At the r2SCAN+U level, Cu2As2O7 (space group Fdd2) shows a net moment of 0.00 μB per formula unit.
At the r²SCAN level, AgBa3 (space group P63/mmc) shows a net moment of 0.00 μB per formula unit.
According to HSEsol, SrLiSb (space group Pnma) has a net moment of 0.00 μB per formula unit.
According to r2SCAN+rVV10, Bi8S3 (space group R-3m) has a net moment of 0.00 μB per formula unit.
At the r²SCAN level, NbAlBa2O6 (space group P-3m1) shows a net moment of 0.00 μB per formula unit.
According to r²SCAN, Ca2RhH7 (space group Cmmm) has a net moment of 0.00 μB per formula unit.
According to r2SCAN+rVV10, Mn2MgSb2 (space group P-3m1) has a net moment of 0.00 μB per formula unit.
According to HSE06, Sn5Na4O12 (space group P-1) has a net moment of 0.00 μB per formula unit.
At the HSEsol level, Ga2AlAs3 (space group Imm2) shows a net moment of 0.00 μB per formula unit.
At the r2SCAN+rVV10 level, Zn3AlSb3 (space group P3) shows a net moment of 0.00 μB per formula unit.
At the r²SCAN level, Zr5CaC3 (space group C2/m) (remark: the magnetic order is undecided) shows a net moment of 0.1 μB per formula unit.
According to r²SCAN, Rb2MgCdH6 (space group Fm-3m) has a net moment of 0.00 μB per formula unit.
At the r²SCAN level, Ni6NdCa (space group P3m1) (remark: 4f moments left out; the magnetic order is undecided) shows a net moment of 1.61 μB per formula unit.
According to r²SCAN, Mg3Lu2O6 (space group C2/c) has a net moment of 0.00 μB per formula unit.
At the r²SCAN level, RbPtNp2S4 (space group Cmcm) shows a net moment of 7.14 μB per formula unit.
At the r²SCAN level, Ta3FeS6 (space group P6322) shows a net moment of 0.00 μB per formula unit.